{"compound": "CsNbO3", "space_group": "R3m", "method": "MACE-MPA-0 (machine-learned potential)", "conventional cell volume (hexagonal axes) [Å³]": 239.6, "number of formula units Z": 3}
{"compound": "monoclinic iron hafnium silicide Fe2Hf3Si4", "space_group": "C2/m, #12", "method": "PBEsol", "volume of the conventional unit cell [Å³]": 264.9, "number of formula units Z": 2, "volume per atom [Å³]": 14.71}
{"compound": "tetragonal lanthanum ruthenium silicide LaRuSi", "space_group": "P4/nmm, #129", "method": "r2SCAN+rVV10", "conventional cell volume [Å³]": 127.5, "number of formula units Z": 2}
{"compound": "Zr3AsTe3", "space_group": "P21/m", "method": "r2SCAN+rVV10", "unit cell volume [Å³]": 363.0, "number of atoms in the cell": 14}
{"compound": "tetragonal titanium aluminum silicide TiAlSi", "space_group": "P4/nmm, #129", "method": "r2SCAN", "volume of the unit cell (Z = 2) [Å³]": 96.24}
{"compound": "AlB2-type ScB2", "method": "r2SCAN", "unit cell volume [Å³]": 30.30, "number of formula units Z": 1}
{"compound": "tetragonal Rb2PoBr6", "space_group": "I4/m, #87", "method": "r2SCAN+rVV10", "volume of the unit cell [Å³]": 630.2, "number of atoms in the cell": 18}
{"compound": "Pb2AlBr7", "space_group": "P1", "method": "r2SCAN+rVV10", "volume of the conventional unit cell [Å³]": 356.4, "number of formula units Z": 1, "volume per atom [Å³]": 35.64}